orthorhombic O4 Si1 Sn1 (space group No. 20)
functional: DFT-r2SCAN
volume of the unit cell: 386.4 Å³
number of formula units Z: 4
volume per atom: 16.10 Å³

tetragonal Ge1 Se2 (space group No. 137)
functional: r2SCAN+rVV10
volume of the unit cell (Z = 2): 153.4 Å³
volume per atom: 25.57 Å³

triclinic Ga2 In3 N6 Sc1 (space group No. 1)
functional: DFT-r2SCAN
volume of the unit cell: 167.4 Å³
number of formula units Z: 1

cubic CdTe
functional: DFT-r2SCAN
volume of the unit cell: 282.0 Å³
number of atoms in the cell: 8

CsIrS2 (space group R3m)
functional: DFT (LDA)
volume of the unit cell (hexagonal axes): 253.5 Å³
number of formula units Z: 3

AlN (space group F-43m)
functional: DFT (LDA)
volume of the unit cell: 82.23 Å³
number of atoms in the cell: 8

monoclinic O7 Si2 Ti2 (space group No. 12)
functional: DFT-HSE06
volume of the unit cell (Z = 2): 242.2 Å³
volume per atom: 11.01 Å³

orthorhombic Ge2 Mo1 Pt2 Si1 (space group No. 26)
functional: DFT-r2SCAN
volume of the unit cell (12 atoms): 185.9 Å³

Zr4CN2 (space group I-4m2)
functional: DFT-PBEsol
volume of the unit cell (14 atoms): 194.1 Å³

trigonal C2 Si1 Zr1 (space group No. 156)
functional: DFT-PBE
volume of the unit cell: 107.6 Å³
number of formula units Z: 2

cubic O7 Pr2 Ti2 (space group No. 227)
functional: DFT-HSE06
volume of the unit cell: 1108 Å³
number of atoms in the cell: 88

orthorhombic Mo1 N4 Nb1 Zr2 (space group No. 25)
functional: DFT-PBEsol
volume of the unit cell (8 atoms): 87.10 Å³

monoclinic Ba1 O3 Ti1 (space group No. 6)
functional: rigid-ion Morse (force field)
remark: doubtful
volume of the unit cell: 64.13 Å³
number of atoms in the cell: 5

tetragonal B3 N2 P1 (space group No. 119)
functional: GFN1-xTB (tight binding)
volume of the unit cell: 93.57 Å³
number of atoms in the cell: 12

monoclinic Al4 As4 In1 P1 (space group No. 8)
functional: GFN1-xTB (tight binding)
volume of the unit cell: 446.9 Å³
number of formula units Z: 2

tetragonal Hf1 O6 Pb2 Ta1 (space group No. 123)
functional: DFT-PBE
volume of the unit cell: 138.3 Å³
number of atoms in the cell: 10

monoclinic B1 O4 V1 (space group No. 14)
functional: DFT-r2SCAN
volume of the unit cell: 720.0 Å³
number of formula units Z: 8
volume per atom: 15.00 Å³

cubic O2 W1 (space group No. 225)
functional: DFT-r2SCAN
volume of the unit cell (Z = 4): 119.0 Å³

HgCuAl2O4 (space group P-6m2)
functional: DFT-PBE
volume of the unit cell (8 atoms): 92.43 Å³

tetragonal Al2 Ti3 Zn1 (space group No. 123)
functional: DFT-PBEsol
volume of the unit cell (6 atoms): 92.64 Å³

triclinic Bi1 Ni1 O6 Y2 (space group No. 1)
functional: r2SCAN+U+rVV10
volume of the unit cell (20 atoms): 252.6 Å³

orthorhombic Lu2 Ni1 Si3 (space group No. 20)
functional: DFT-r2SCAN
volume of the unit cell (Z = 4): 415.9 Å³

orthorhombic La1 Mg4 (space group No. 69)
functional: PET-MAD-S 1.6 (machine-learned potential)
volume of the unit cell: 537.6 Å³
number of atoms in the cell: 20
volume per atom: 26.88 Å³

orthorhombic F4 Pb1 Rb2 (space group No. 55)
functional: DFT-r2SCAN
volume of the unit cell: 300.2 Å³
number of atoms in the cell: 14

orthorhombic Co1 Pd1 Ti2 (space group No. 65)
functional: DFT-r2SCAN
volume of the unit cell (Z = 2): 112.5 Å³
volume per atom: 14.07 Å³

tetragonal Bi1 F4 (space group No. 139)
functional: r2SCAN+rVV10
volume of the unit cell (Z = 2): 145.3 Å³

tetragonal P1 Ta1 (space group No. 109)
functional: DFT (LDA)
volume of the unit cell (8 atoms): 121.5 Å³

CuAuSn (space group I4/mmm)
functional: DFT-r2SCAN
volume of the unit cell: 217.1 Å³
number of atoms in the cell: 12

Hf2ZrTiS2Se6 (space group Cm)
functional: r2SCAN+D3(BJ)
volume of the unit cell: 570.4 Å³
number of formula units Z: 2

tetragonal As1 Mn1 Rh1 (space group No. 129)
functional: DFT-PBE
volume of the unit cell (Z = 2): 91.68 Å³
volume per atom: 15.28 Å³

orthorhombic Ac1 Cu1 Mg1 S3 (space group No. 63)
functional: HSEsol
volume of the unit cell: 471.1 Å³
number of formula units Z: 4

hexagonal Ge1 Mn1 Rh1 (space group No. 189)
functional: DFT-r2SCAN
volume of the unit cell: 133.0 Å³
number of formula units Z: 3
volume per atom: 14.78 Å³